First-principles data

According to GGA-PBEsol, PbCaLi<sub>2</sub>O<sub>4</sub> (space group I-42m) has a unit cell volume of 195.8 Å³ and a number of formula units Z of 2.

At the PET-MAD-S 1.6 (machine-learned potential) level, CuZn2ScS4 (space group I-42m) shows a unit cell volume (16 atoms) of 323.7 Å³.

According to HSE, CdCaO<sub>2</sub> (space group I4<sub>1</sub>/amd) has a unit cell volume (16 atoms) of 213.8 Å³ and a volume per atom of 13.36 Å³.

At the r²SCAN level, RhNiCaAs<sub>2</sub> (space group P4/nmm) shows a unit cell volume (10 atoms) of 167.8 Å³ and a volume per atom of 16.78 Å³.

At the r²SCAN level, Pd3Sb (space group Fm-3m) shows a unit cell volume of 262.1 Å³ and a number of formula units Z of 4.

According to GGA-PBE, α-quartz SiO<sub>2</sub> (space group P3<sub>1</sub>21) has a unit cell volume of 114.8 Å³ and a number of formula units Z of 3.

According to SevenNet-l3i5 (machine-learned potential), AsNbO4 (space group Cmc21) has a unit cell volume of 334.1 Å³ and a number of atoms in the cell of 24.

At the GGA-PBEsol level, Ti<sub>2</sub>HfN<sub>2</sub>O (space group I4mm) shows a unit cell volume (Z = 2) of 122.5 Å³.

According to HSE, zincblende CuCl has a unit cell volume (8 atoms) of 161.6 Å³ and a volume per atom of 20.20 Å³.

According to r²SCAN, InAg<sub>6</sub>Sb (space group P4/mmm) has a unit cell volume of 150.8 Å³ and a number of atoms in the cell of 8.

At the r²SCAN level, Cu<sub>3</sub>LuS<sub>3</sub> (space group R-3) shows a unit cell volume (hexagonal axes, 42 atoms) of 713.2 Å³ and a volume per atom of 16.98 Å³.

According to r²SCAN, Ba2YAgO4 (space group P4/mmm) has a unit cell volume of 161.1 Å³, a number of formula units Z of 1 and a volume per atom of 20.14 Å³.

At the PET-OMAD-S (machine-learned potential) level, IrLa<sub>2</sub>Ca (space group R-3m) shows a unit cell volume (hexagonal axes, 12 atoms) of 426.8 Å³ and a volume per atom of 35.56 Å³.

At the r²SCAN level, SrAsF<sub>5</sub> (space group Pbcm) shows a unit cell volume (Z = 4) of 415.0 Å³ and a volume per atom of 14.82 Å³.

At the GGA-PBE level, Rh<sub>3</sub>Fe (space group Pm-3m) shows a unit cell volume of 54.52 Å³ and a number of formula units Z of 1.

At the LDA level, Ti<sub>4</sub>C<sub>3</sub>N (space group Cmmm) shows a unit cell volume of 152.7 Å³, a number of atoms in the cell of 16 and a volume per atom of 9.545 Å³.

According to PET-OMAD-S (machine-learned potential), Pt<sub>3</sub>B<sub>2</sub> (space group R-3c) has a unit cell volume (hexagonal axes, 30 atoms) of 362.8 Å³.

At the r²SCAN level, TcThSi (space group P4/nmm) shows a unit cell volume of 125.8 Å³ and a number of formula units Z of 2.

At the WC level, cubic BAs (space group F-43m) shows a unit cell volume of 111.6 Å³ and a number of formula units Z of 4.

At the GGA-PBE level, NiFeF<sub>4</sub> (space group Cmmm) shows a unit cell volume (Z = 2) of 144.5 Å³.

According to MACE-MPA-0 (machine-learned potential), alpha-Ti<sub>2</sub>O<sub>3</sub> has a unit cell volume (hexagonal axes) of 316.8 Å³ and a number of formula units Z of 6.

According to vdW-DF-C09, Al<sub>2</sub>TiSc<sub>3</sub>O<sub>9</sub> (space group P4/mmm) has a unit cell volume (15 atoms) of 152.0 Å³.

At the r²SCAN level, Mn<sub>3</sub>CrLi<sub>2</sub>As<sub>3</sub> (space group C2/m) shows a unit cell volume of 648.0 Å³, a number of formula units Z of 4 and a volume per atom of 18.00 Å³.

According to r²SCAN, PdOsTi<sub>2</sub>Sb<sub>2</sub> (space group I-42d) has a unit cell volume of 467.5 Å³ and a number of atoms in the cell of 24.